DFT results

tetragonal Br7Cs3Mg2 (I4/mmm); r2SCAN+rVV10; mh* (ab plane) 3.2 m0; hole effective mass along the c axis 33 m0
rhombohedral NaNpSSe (R3m); r2SCAN+rVV10; mh* (ab plane) 0.46 m0; hole effective mass along the c axis 8.3 m0
monoclinic C5H5BrCuN3O2 (P21/c); r2SCAN+rVV10; a-axis hole mass mh,a 0.95 m0; mh* (∥ b) 5.7 m0
trigonal Ag3FrO2 (P-3m1); r2SCAN+rVV10; mh* (ab plane) 0.66 m0; hole effective mass along the c axis 3.8 m0
triclinic GeMnO5Y (P-1); r2SCAN+U; effective mass of holes at 3° to the b-axis 1.4 m0; hole effective mass at 4° from the normal to the ab plane 21 m0; hole effective mass at 13° from the a* axis 30 m0
trigonal AsBaLi2PSr (P3m1); DFT-r2SCAN; mh* (ab plane) 0.59 m0; hole effective mass along the c axis 0.52 m0
C13H14N4O5 (P-1); r2SCAN+rVV10; hole band mass in a direction inclined at 14° to [001] 6.6 m0; hole effective mass mh* at 23° from [100] 42 m0
BaAg8S5 (P21/m); DFT-r2SCAN; hole effective mass at 5° from the normal to the ab plane 0.57 m0; mh* (∥ b) 0.68 m0; hole effective mass mh* at 5° from [100] 0.88 m0
monoclinic C2H2BNF4 (P21); r2SCAN+rVV10; hole effective mass at 27° from [101] 3.8 m0; mh* (∥ b) 7.4 m0; hole effective mass at 4° from [10−1] 12 m0
ZrCuSiAs-type AsLaOZn (P4/nmm); DFT-r2SCAN; mh* (ab plane) 0.31 m0; hole effective mass along the c axis 2.2 m0
monoclinic vanadium(III) oxyfluoride (VOF) (P2/m); r2SCAN+U; hole effective mass at 7° from [101] 1.1 m0; mh* (∥ b) 1.8 m0; hole effective mass mh* at 24° from [100] 3.4 m0
orthorhombic caesium tetrafluoroberyllate (Cs2BeF4) (Pnma); DFT-r2SCAN; a-axis hole mass mh,a 7.7 m0; mh* (∥ b) 12 m0
trigonal B2F8InNa (P-3); DFT-r2SCAN; mh* (ab plane) 3.8 m0
trigonal Cl6MgSnV (P-31c); r2SCAN+U; mh* (ab plane) 11 m0; hole effective mass along the c axis 42 m0
monoclinic BiCoMgO5 (P21/c); r2SCAN+U; mh* (∥ b) 2.5 m0; hole band mass in a direction inclined at 4° to [001] 5.9 m0; hole effective mass at 4° from the a* axis 13 m0
triclinic C8H26O4Pt2 (P-1); r2SCAN+rVV10; effective mass of holes at 17° to the b-axis 24 m0; hole effective mass at 16° from the a* axis 47 m0
monoclinic cesium yttrium diphosphate (CsYP2O7) (P21/c); DFT-r2SCAN; mh* (∥ b) 9.0 m0; hole effective mass at 9° from the normal to the ab plane 10 m0; hole effective mass mh* at 9° from [100] 41 m0
K2Mn3Br2Cl6 (R-3m); r2SCAN+U+rVV10; mh* (ab plane) 1.6 m0
orthorhombic yttrium molybdate (Pbcn); DFT-r2SCAN; hole effective mass along the c axis 8.2 m0; mh* (∥ b) 10 m0; a-axis hole mass mh,a 17 m0
monoclinic BaO3Sn2 (C2/m); r2SCAN+rVV10; mh* (⊥ bc plane) 0.39 m0; mh* (∥ b) 1.4 m0; hole effective mass along the c axis 4.8 m0
orthorhombic CaO4Y2 (Cmcm); DFT-r2SCAN; hole effective mass along the c axis 0.73 m0; mh* (∥ b) 8.6 m0; a-axis hole mass mh,a 11 m0
orthorhombic La3MoO7 (Cmcm); r2SCAN+U; mh* (∥ b) 1.8 m0; a-axis hole mass mh,a 3.4 m0; hole effective mass along the c axis 4.7 m0
monoclinic CuNpO8Pb2 (C2/m); DFT-r2SCAN; mh* (∥ b) 2.6 m0; hole effective mass at 9° from [101] 2.7 m0; hole effective mass at 14° from [10−1] 6.9 m0
monoclinic Bi2CuO12Se4 (P21/c); DFT-r2SCAN; hole band mass in a direction inclined at 3° to [001] 4.1 m0; mh* (∥ b) 5.7 m0; hole effective mass at 3° from the a* axis 41 m0